Calculated properties

- Hf6InSb (Pm-3): r2SCAN net spin moment 0.00 μB/atom
- LaW4O12 (Im-3m): r2SCAN+U net spin moment 0.04 μB/atom
- Au3AsSe4 (Pmn2_1): r2SCAN net spin moment 0.00 μB/atom
- Al2S3 (R-3c): HSE06 net spin moment 0.00 μB/atom
- YbCuO2 (P4/mmm): r2SCAN (remark: the magnetic order is undecided) net spin moment 0.12 μB/atom
- 2H alpha-In2Se3 (P63mc): r2SCANh net spin moment 0.00 μB/atom
- La3GaO6 (Cmc2_1): r2SCAN net spin moment 0.00 μB/atom
- ZrNi4 (C2/m): r2SCAN net spin moment 0.13 μB/atom